Simulation summary

Compound, Space group, Method, Ordinary refractive index at 589 nm, Real part of the refractive index for E ∥ c at 589 nm
Na2CdSnSe4, "I-4, No. 82", r²SCAN+rVV10 shifted to the HSE06 gap, 2.48, 2.45